Computed values

Task: estimate the DFT-r2SCAN result for ScMg2Ag (Cmcm).
Answer: unit cell volume 338.2 Å³ and number of formula units Z 4

Task: estimate the DFT-r2SCAN result for CoNi3 (P-6m2).
Answer: unit cell volume 42.28 Å³, number of atoms in the cell 4 and volume per atom 10.57 Å³

Task: estimate the PET-OMAD-S (machine-learned potential) result for cubic gallium nitride.
Answer: unit cell volume (8 atoms) 91.07 Å³ and volume per atom 11.38 Å³

Task: estimate the PET-MAD-S 1.6 (machine-learned potential) result for WC-type molybdenum phosphide.
Answer: unit cell volume (Z = 1) 28.84 Å³ and volume per atom 14.42 Å³

Q: What does DFT-r2SCAN give for Ru$_{2}$TiAl (P4/mmm, #123)?
A: The unit cell volume is 55.40 Å³ and the number of atoms in the cell is 4.

Q: What does DFT-r2SCAN give for SrB6 (Pm-3m)?
A: The unit cell volume is 73.50 Å³, the number of atoms in the cell is 7 and the volume per atom is 10.50 Å³.

Task: estimate the DFT-PBE result for AlGa2P3O12 (C2).
Answer: unit cell volume (36 atoms) 490.7 Å³

Q: What does r2SCAN+rVV10 give for CsLaMgTe₃ (Cmcm)?
A: The unit cell volume is 954.2 Å³ and the number of formula units Z is 4.

Q: What does DFT-PBEsol give for Sr$_{3}$PtAl$_{2}$InSn$_{2}$ (Amm2, #38)?
A: The unit cell volume is 454.5 Å³, the number of atoms in the cell is 18 and the volume per atom is 25.25 Å³.

Q: What does DFT-PBEsol give for Nb$_{2}$Mo$_{3}$ (P4/mmm, #123)?
A: The unit cell volume is 161.2 Å³, the number of formula units Z is 2 and the volume per atom is 16.12 Å³.

Q: What does SevenNet-0 (machine-learned potential) give for CaGa$_{3}$Al (I4mm, #107)?
A: The unit cell volume is 209.8 Å³ and the number of formula units Z is 2.

Task: estimate the DFT-r2SCAN result for WPt$_{3}$ (P4/mmm, #123).
Answer: unit cell volume 61.40 Å³, number of formula units Z 1 and volume per atom 15.35 Å³

Task: estimate the r2SCAN+rVV10 result for Ba3Sr(O2)4 (R-3).
Answer: unit cell volume (hexagonal axes) 639.0 Å³, number of atoms in the cell 36 and volume per atom 17.75 Å³

Q: What does DFT-PBEsol give for BaSrIrO$_{4}$ (Cmcm, #63)?
A: The unit cell volume is 402.5 Å³ and the number of atoms in the cell is 28.

Task: estimate the DFT-r2SCAN result for ScFeRh$_{2}$ (P4/mmm, #123).
Answer: unit cell volume 59.12 Å³ and number of formula units Z 1

Task: estimate the DFT-r2SCAN result for NaFeS$_{2}$ (Cmce, #64).
Answer: unit cell volume (Z = 8) 724.5 Å³

Q: What does GFN1-xTB (tight binding) give for In$_{3}$AlAs$_{3}$N (R3m, #160)?
A: The unit cell volume (hexagonal axes, 24 atoms) is 537.4 Å³.

Q: What does DFT-PBEsol give for orthorhombic TiPd martensite?
A: The unit cell volume (Z = 2) is 60.27 Å³ and the volume per atom is 15.07 Å³.

Task: estimate the HSEsol result for NaLi2Bi (Fm-3m).
Answer: unit cell volume 327.0 Å³, number of atoms in the cell 16 and volume per atom 20.44 Å³

Q: What does DFT-PBE give for pyrite-type ruthenium disulfide?
A: The unit cell volume (12 atoms) is 179.9 Å³.

Task: estimate the DFT-PBE result for ZnAg3 (Pm-3m).
Answer: unit cell volume 68.35 Å³ and number of atoms in the cell 4

Q: What does DFT-r2SCAN give for TiVP (Pnma, #62)?
A: The unit cell volume is 161.4 Å³, the number of formula units Z is 4 and the volume per atom is 13.45 Å³.

Task: estimate the DFT-HSE06 result for L12 HfPt$_{3}$.
Answer: unit cell volume 64.06 Å³ and number of atoms in the cell 4

Task: estimate the DFT-r2SCAN result for Ta$_{2}$Au$_{2}$Ge (P2$_{1}$/m, #11).
Answer: unit cell volume 684.4 Å³ and number of formula units Z 8

Q: What does GFN1-xTB (tight binding) give for AlGa$_{2}$P$_{3}$ (Cc, #9)?
A: The unit cell volume is 530.7 Å³ and the number of formula units Z is 4.

Q: What does DFT-HSE06 give for Ca$_{2}$AgGaSe$_{4}$ (I$\bar{4}$2m, #121)?
A: The unit cell volume is 484.8 Å³ and the number of atoms in the cell is 16.

Q: What does DFT-r2SCAN give for calcium orthovanadate (Ca$_{3}$V$_{2}$O$_{8}$) (R$\bar{3}$m, #166)?
A: The unit cell volume (hexagonal axes) is 540.9 Å³, the number of atoms in the cell is 39 and the volume per atom is 13.87 Å³.

Task: estimate the r2SCAN+rVV10 result for ordered GeSe$_{0.5}$S$_{0.5}$ (Pmc2$_{1}$, #26).
Answer: unit cell volume 179.1 Å³, number of atoms in the cell 8 and volume per atom 22.39 Å³

Q: What does r2SCAN+SOC give for W4Ag (I4/m)?
A: The unit cell volume is 161.9 Å³, the number of formula units Z is 2 and the volume per atom is 16.19 Å³.

Task: estimate the DFT-r2SCAN result for GaInCr$_{2}$O$_{8}$ (P$\bar{3}$m1, #164).
Answer: unit cell volume 176.0 Å³ and number of formula units Z 1

Q: What does DFT-r2SCAN give for InIrO (P$\bar{1}$, #2)?
A: The unit cell volume is 1047 Å³ and the number of formula units Z is 24.

Q: What does DFT-r2SCAN give for Pd$_{3}$As$_{2}$Se$_{2}$ (P$\bar{3}$m1, #164)?
A: The unit cell volume is 130.8 Å³ and the number of atoms in the cell is 7.